trigonal NiPtSe2Br2 in P-3m1, #164, temperature: 300 | Boltzmann equation in r2SCAN+rVV10 (remark: without scattering by spins) | mean lattice thermal conductivity at 300 K by the Boltzmann equation in r2SCAN: 16.21 W/(m K) | lattice thermal conductivity in its worst direction at 300 K by the Boltzmann equation in r2SCAN: 0.59 W/(m K) | ratio of the lattice thermal conductivity in r2SCAN with dispersion forces at 300 K in the best direction to that in the worst: 40.7
orthorhombic AlAsO4 in Cmmm, #65, temperature: 300 | Boltzmann equation in r2SCAN | mean lattice thermal conductivity at 300 K by the Boltzmann equation in r2SCAN: 49.52 W/(m K) | lattice thermal conductivity in its worst direction at 300 K by the Boltzmann equation in r2SCAN: 27.01 W/(m K) | ratio of the best direction's lattice thermal conductivity to the worst's at 300 K by the Boltzmann equation in r2SCAN: 2.52 | mean width of the phonons, as a share of their frequency, at 300 K by the Boltzmann equation in r2SCAN: 0.79 % | share of the lattice thermal conductivity that is tunnelling between modes at 300 K by the Boltzmann equation in r2SCAN: 0.69 %
GdLu3O6 in R3, temperature: 300 | Boltzmann equation in r2SCAN (remark: without scattering by spins) | mean lattice thermal conductivity at 300 K by the Boltzmann equation in r2SCAN: 11.48 W/(m K) | lattice thermal conductivity in r2SCAN at 300 K in the worst direction: 10.8 W/(m K) | ratio of the best direction's lattice thermal conductivity to the worst's at 300 K by the Boltzmann equation in r2SCAN: 1.10
CaSc2Te4 in C2/m, temperature: 300 | Boltzmann equation in r2SCAN | mean lattice thermal conductivity at 300 K by the Boltzmann equation in r2SCAN: 3.00 W/(m K) | lattice thermal conductivity in r2SCAN at 300 K in the worst direction: 1.97 W/(m K) | ratio of the best direction's lattice thermal conductivity to the worst's at 300 K by the Boltzmann equation in r2SCAN: 2.07 | mean width of the phonons, as a share of their frequency, at 300 K by the Boltzmann equation in r2SCAN: 2.05 % | share of the lattice thermal conductivity that is tunnelling between modes at 300 K by the Boltzmann equation in r2SCAN: 3.57 %